DFT results

P41212 TeO2(101) on P-31m CaSb2O6(11-20) was studied in r2SCAN+rVV10, where its work of interfacial separation equals 1.29 J m-2, its shortest film–substrate distance equals 1.98 Å and its interface dipole barrier equals -0.590 eV. Pmn21 Cu3AsS4(010) on P63/m Si3N4(10-10) was studied in r2SCAN+rVV10, where its work of interfacial separation equals 1.36 J m-2, its shortest film–substrate distance equals 1.70 Å and its interface dipole barrier equals -0.510 eV. Within r2SCAN+rVV10, the Pd(111)/Ta2N(0001) interface, lattice match 3 is found to have a work of interfacial separation of 5.63 J m-2, a shortest film–substrate distance of 2.47 Å and an interfacial contact potential of 0.488 eV. Within r2SCAN+rVV10, a Ta(110) coating on ZrSi2(001) (remark: this method failed its lab check) is found to have a work of separation (WoS) of 3.71 J m-2, a min(W_sep, 2γ_metal) of 3.71 J m-2 and a contact angle of 73 degrees. Within r2SCAN+rVV10, the Ti(0001)/Ba2TiO4(10-1) interface (remark: this method failed a lab check: work of separation) is found to have a work of interfacial separation of 2.15 J m-2. Within r2SCAN+rVV10, the Mg2NF(001)/ZrOS(100) interface is found to have a work of interfacial separation of 2.00 J m-2, a shortest film–substrate distance of 1.96 Å and an interface dipole barrier of -1.50 eV. the LaSe(100)/NiSi2(110) interface was studied in r2SCAN+rVV10, where its work of interfacial separation equals 1.77 J m-2, its shortest film–substrate distance equals 2.81 Å and its interfacial contact potential equals -2.41 eV. Within r2SCAN+rVV10, the HfO2(010) (Pbca)/MgSiN2(010) interface is found to have a work of interfacial separation of 4.15 J m-2, a shortest film–substrate distance of 1.68 Å and an interface dipole barrier of 1.16 eV. Within r2SCAN+rVV10, the Ni(100)/HfRu(100) interface is found to have a work of interfacial separation of 4.82 J m-2, a shortest film–substrate distance of 2.37 Å and an interfacial contact potential of 0.72 eV. Within r2SCAN+rVV10, the In(101)/Ta2C(01-11) interface is found to have a work of interfacial separation of 2.25 J m-2, a shortest film–substrate distance of 2.44 Å and an interfacial contact potential of -0.658 eV. the Al(100)/ZrSe3(001) interface was studied in r2SCAN+rVV10 (remark: this method failed a lab check: work of separation), where its work of interfacial separation equals 0.777 J m-2. Within r2SCAN+rVV10, the SrMg2Bi2(0001)/AlAs(110) interface is found to have a work of interfacial separation of 0.749 J m-2, a shortest film–substrate distance of 2.54 Å and an interface dipole barrier of -1.07 eV.